With DFT-HSE06, we obtain for sodium zinc fluoride (NaZnF3) (R3c) (remark: doubtful) a directionally averaged hole effective mass (harmonic mean) of 1.538 m₀.
With HLE17, we obtain for BaSrCa2Ge2 (Pmn21) a directionally averaged hole effective mass (harmonic mean) of 0.533 m₀.
Calculations on CsK2InCl6 (R-3) with BLYP (remark: doubtful) yield a directionally averaged hole effective mass (harmonic mean) of 4.996 m₀.
Calculations on a sheet of Ga2SeS with DFT-r2SCAN (remark: doubtful) yield a directionally averaged hole effective mass (harmonic mean) of 3.104 m₀.
With mTASK, we obtain for ZnCd3Se2Te2 (Cmm2) a directionally averaged hole effective mass (harmonic mean) of 0.325 m₀.
Calculations on In2Zn2O5 (P-3m1) (on the lattice of Sc2Zn2O5) with rev-vdW-DF2 yield a directionally averaged hole effective mass (harmonic mean) of 1.615 m₀, a shear modulus (VRH average) of 37.31 GPa, a Hill-averaged Young's modulus of 100.9 GPa, a second-order elastic constant C11 of 249.1 GPa and a second-order elastic constant C12 of 150.1 GPa.
With HLE17, we obtain for an ultrathin sheet of indium(III) chloride (InCl3) (on the lattice of InBr3) (remark: doubtful) a directionally averaged hole effective mass (harmonic mean) of 7.776 m₀.
With vdW-DF2, we obtain for half-Heusler TiPdGe a directionally averaged hole effective mass (harmonic mean) of 0.865 m₀.
With DFT-r2SCAN, we obtain for Ge2TiSiO8 (Pmmm) a directionally averaged hole effective mass (harmonic mean) of 1.540 m₀, a shear modulus (VRH average) of 149.9 GPa, a Hill-averaged Young's modulus of 376.9 GPa, a Hill-averaged Poisson ratio of 0.257 and a longitudinal wave speed cL in a polycrystal of 9.373 km s⁻¹.
Calculations on C10H12N4O5Se (P1) with r2SCAN+D3(BJ) (remark: doubtful: two programs disagree under rVV10) yield a directionally averaged hole effective mass (harmonic mean) of 5.211 m₀.
With r2SCAN+D3(BJ), we obtain for C18H14N2S4 (P21/c) a directionally averaged hole effective mass (harmonic mean) of 4.553 m₀.
Calculations on Pb2Mg6Se4Te3S (Fmm2) (-2% biaxial strain in the (001) plane) with PBEsol+D3(BJ) (remark: doubtful) yield a directionally averaged hole effective mass (harmonic mean) of 1.862 m₀.